| Formula | Space group | Case | Functional | Result |
|---|---|---|---|---|
| triclinic BaSrCaWO6 | P-1, no. 2 | - | r2SCAN | volume 14.4 Å³/atom |
| orthorhombic BaLaAuSeS2 | Cmcm, no. 63 | - | r2SCAN+rVV10 | calculated band gap 1.96 eV |
| rhombohedral BaBiF6 | R-3m, no. 166 | - | r2SCAN shifted to the HSE06 gap | calculated onset above band gap 0.34 eV; onset of direct absorption at 10 per μm 1.59 eV; direct absorption at 589 nm 0.00 per μm; efficiency of an ideal solar cell 0.5 μm thick by direct absorption 7.9 % |
| monoclinic NaLiAlF5 | C2/c, no. 15 | - | r2SCAN | hole mass (at 10° from the normal to the bc plane) 6.5 m_e; hole mass (along b) 6.5 m_e; hole mass (at 10° from c) 22 m_e |
| orthorhombic Sr2Bi2S7 | Imma, no. 74 | - | r2SCAN | lattice constant a 10.49 Å; lattice constant b 10.93 Å; lattice constant c 10.31 Å; density 4.596 g/cm³; mean distance to the nearest neighbour 2.653 Å |
| rhombohedral K3AuSe2 | R-3c, no. 167 | - | SOGGA11 | mean electronic relative permittivity 3.457; long-wavelength refractive index (mean over directions) 1.859; birefringence (extraordinary less ordinary index) 0.323 |
| Ca2InSbO6 | P21/c | - | r2SCAN | gap slope with pressure 56.6 meV/GPa; calculated gap slope with log volume -8.90 eV; calculated least direct gap slope with log volume -8.79 eV; hydrostatic bulk modulus 157 GPa |
| orthorhombic perovskite-structured SrSnO3(001) with a Ni(111) overlayer | - | - | r2SCAN+rVV10 | spacing 1.29 Å |
| WAs2 | I4/mcm | - | r2SCAN | density 10.99 g/cm³; mean distance to the nearest neighbour 2.557 Å; lattice constant a 5.928 Å; lattice constant c 5.738 Å; mean distance from the As site to its 5 nearest neighbours 2.641 Å |
| rhombohedral RbCu2SbBr6 | R-3, no. 148 | - | HSE06 | calculated band gap 3.00 eV |
| monoclinic CaLaGa3S7 | P2_1, no. 4 | point defect Ho(Ca) | r2SCAN with HSE06 band edges | zero phonon line (hole capture at charge -1) 2.37 eV; relaxation energy (hole capture at charge -1) 1.03 eV; mean phonon energy (hole capture at charge -1) 23 meV; lower bound on the Huang Rhys factor (hole capture at charge -1) 45.4; classical barrier to nonradiative capture (hole capture at charge -1) 0.44 eV; emission peak if radiative (hole capture at charge -1) 1.34 eV |
| tetragonal Cu2HgSiTe4(110)/rhombohedral Sb2TeSe2(0001) heterointerface | - | - | r2SCAN+rVV10 with HSE06 band edges | valence offset (film less substrate) 0.33 eV |